First-principles data

## La2CuTcO6 (P21/c)
r²SCAN+U results
energy gain ΔE of the lowest spin order identified, collinear or noncollinear, vs. the candidate's own order: 0.0 meV per magnetic atom
energy lowering due to spin noncollinearity with the structure frozen: 0.0 meV per magnetic atom
energy lowering from the most stable collinear to a non-collinear spin structure: 0.0 meV per magnetic atom
noncoplanar energy gain ΔE vs. the lowest collinear or coplanar spin arrangement: 0.0 meV per magnetic atom
μ₀M (noncollinearity allowed): 0.18 T
resultant moment per magnetic site with spin orientations relaxed: 1.00 μ_B

## Cu3FeGaRh3O9 (P3m1)
r²SCAN+U results
energy gain ΔE of the lowest spin order identified, collinear or noncollinear, vs. the candidate's own order: 22.7 meV per magnetic atom
energy lowering due to spin noncollinearity with the structure frozen: 27.7 meV per magnetic atom
angle between the closest noncollinear magnetic moments: 120 deg
energy lowering from the most stable collinear to a non-collinear spin structure: 22.7 meV per magnetic atom
noncoplanar energy gain ΔE vs. the lowest collinear or coplanar spin arrangement: 0.0 meV per magnetic atom
μ₀M (noncollinearity allowed): 0.00 T